Simulation summary

[hybrid DFT (HSE06)] Ag₅Au (space group P4/mmm, No. 123), (110) surface, film thickness 6.1 Å: near-Fermi-level density of states (DOS, window half-width ≈ 0.2 eV) = 0.257 states/eV per atom
[DFT (r2SCAN)] Mg₂P₃SbSi₂ (space group C2, No. 5): calculated band-gap energy = 1.3 eV
[r2SCAN+SOC] ThRh2 (space group P63/mmc), holes (remark: The undoped crystal's own electrons and holes change the coefficient by 10 μV/K or more up to 10²¹ per cm³ at 300 K, up to 10²¹ at 600 K and up to 10²¹ at 900 K, and the second set's often at heavier doping and lower temperature too. Those values, of which some even have their sign reversed, hang on the overlap, and on giving electrons and holes the same relaxation time. HSE06 gives these bands no gap): Seebeck coefficient S at T = 300 K and doping concentration 1e+18 cm⁻³ = -5 uV/K, Seebeck coefficient S at T = 300 K and doping concentration 1e+19 cm⁻³ = -5 uV/K, Seebeck coefficient S at T = 300 K and doping concentration 1e+20 cm⁻³ = -4 uV/K, Seebeck coefficient S at T = 300 K and doping concentration 1e+21 cm⁻³ = 10 uV/K
[r2SCAN+rVV10] C₂₀H₂₈N₂O₄ (space group P-1, No. 2): elastic tensor component C44 = 12.4 GPa, elastic tensor component C55 = 5.8 GPa, elastic tensor component C66 = 11.2 GPa, elastic tensor component C14 = -2.7 GPa, elastic tensor component C15 = 3.9 GPa, elastic tensor component C16 = -1.8 GPa
[hybrid DFT (HSE06)] O₂S (space group Aea2, No. 41): calculated band-gap energy = 4.1 eV
[r2SCAN+U] Li₂Ni₃O₈Te (space group C2/m, No. 12) (remark: Some of its fitted couplings may be false, so none of these values can be relied on): Néel temperature = 34 K, magnetic ordering temperature in the mean-field approximation = 51 K, Curie-Weiss temperature θCW = 27 K, magnon bandwidth W = 34 meV, maximum spin wave speed c_max = 3.2 km/s, lowest magnon velocity = 2.0 km/s
[DFT (r2SCAN)] CeCu₂P₂ (space group P-3m1, No. 164): energy above the hull (EAH) = 13 meV/atom, cohesive energy of the solid = 4.57 eV atom⁻¹, density ρ = 6.30 g/cm³
[rVV10] BaFeO₁₀Si₄ (space group P4/ncc, No. 130) (remark: in its own antiferromagnetic order): magnetization M = 0.0 μ_B/atom
[DFT (r2SCAN)] Au₆GeZn (space group I4/mmm, No. 139): reflectivity (450 nm) = 57 %, reflectivity (550 nm) = 63 %, reflectivity (633 nm) = 73 %, reflectivity (650 nm) = 75 %
[r2SCAN+rVV10] CdGaAsO (space group P21/c): density ρ = 6.06 g/cm³, energy relative to competing phases = 114 meV/atom, cohesive energy of the solid = 3.49 eV atom⁻¹, electronic density of states at the Fermi level N(EF) = 0.14 per eV per atom
[DFT (r2SCAN)] Ta₄TiW (space group C2/m, No. 12): principal EFG component Vzz at the Ti site = 0.76 ×10²¹ V/m², asymmetry parameter η of the Ti EFG tensor = 0.48, unsigned quadrupole coupling constant (QCC) of Ti = 4.54 MHz, frequency of the uppermost Ti NQR line = 0.950 MHz, principal EFG component Vzz at the W site = 9.37 ×10²¹ V/m², asymmetry parameter η of the W EFG tensor = 0.12
[hybrid DFT (HSE06)] Pb₄Se₅TeZn₂ (space group P3m1, No. 156): calculated lowest direct bandgap = 1.451 eV
[r2SCAN+U] CrDyO₆Te (space group P-31c, No. 163): electron effective mass m* = 0.93 m_e
[hybrid DFT (HSE06)] BaLaNO (space group Pmc2₁, No. 26): calculated band-gap energy = 2.1 eV
[DFT (r2SCAN)] LaGaSn (space group Cc): calculated SOC-corrected band gap = 0.00 eV
[WC] Fe6PbSi (space group R-3m): volume per atom = 12 Å^3/atom
[DFT (r2SCAN)] Al₅Ni₃Zr₂ (space group Cmc2₁, No. 36): average atomic basin volume of zirconium from Bader analysis = 14.6 Å3, average atomic basin volume of nickel from Bader analysis = 24.5 Å3, average atomic basin volume of aluminum from Bader analysis = 9.6 Å3
[r2SCAN+rVV10] Si₁₇Te₆₇Se₁₆ glass (remark: a learned potential made the glass): density ρ = 4.863 g/cm³, elastic modulus (E) = 16.694 GPa, average number of nearest neighbors per atom = 2.423, average nearest-neighbor bond length = 2.597 Å, formation energy E_f = -0.026 eV atom⁻¹
[DFT (r2SCAN)] EuO₆RhSr₃ (space group R-3c, No. 167): density of states effective mass for electrons = 23 m_e, effective density of states in the conduction band at 300 K = 2.7e+21 per cm³, energy distance to the next-lowest conduction band with the same spin orientation = 2.07 eV, hole mass = 4.4 m_e, density of states effective mass of holes = 8.6 m_e, Nv at 300 K = 6.3e+20 per cm³
[DFT (r2SCAN)] AlIn₃ScTe₆Y (space group P1, No. 1) (remark: doubtful): electron effective mass m* = 1.12 m_e
[r2SCAN+rVV10] Ca₂InOSr (space group P4/mmm, No. 123): plasma energy = 3.21 eV, rms band velocity at the Fermi level = 4.30 ×10⁵ m/s, λ × ρ0 = 23.6 ×10⁻¹⁶ Ω m², smallest intraband plasma frequency = 1.80 eV, largest intraband plasma frequency = 3.72 eV, ρ0λ along the best axis = 17.1 ×10⁻¹⁶ Ω m²
[r2SCAN+rVV10] Bi₄N₃PSr₁₂ (space group Im-3m, No. 229): bismuth 6s occupation number per atom = 1.8, barycentre of the filled part of the Bi 6s band referenced to the valence band edge Ev = -10.22 eV, bismuth 6p occupation number per atom = 4.8, barycentre of the filled part of the Bi 6p band referenced to the valence band edge Ev = -1.72 eV, phosphorus 3p occupation number per atom = 5.0, barycentre of the filled part of the P 3p band referenced to the valence band edge Ev = -1.31 eV
[DFT (r2SCAN)] Sc2Pd3Si2 (space group Pbam): unscreened free-carrier plasma energy ħω_p = 2.49 eV, lowest bare plasma energy over all polarisations = 1.93 eV, position of the lowest plasmon resonance = 14.80 eV, solar energy absorption of an opaque layer = 47 %, visible light transmission (VLT) through a 10 nm film = 26 %, bandwidth of hyperbolic dispersion = 0.00 eV
[DFT (r2SCAN)] CuKS₄Y₂ (space group Cmcm, No. 63), (001) surface, terminated by S over Y, from the bulk band edges: surface electron affinity = 3.9 eV